First-principles data

* wurtzite GaP (P63mc): r2SCAN mean linear thermal expansion at 300 K 5.3 ppm/K, mean linear thermal expansion from 300 to 1000 K 6.1 ppm/K, fully quasi harmonic thermal expansion at 300 K 5.4 ppm/K, mean Gruneisen parameter at 300 K 0.77, thermal pressure at 300 K 1.4 MPa/K, zero point swelling 0.46 % of volume; vs observed: GaP (F-43m): linear thermal expansion coefficient = 4.65 10⁻⁶/K (300 K), Grüneisen parameter = 0.76 (high-temperature value, thermal expansion)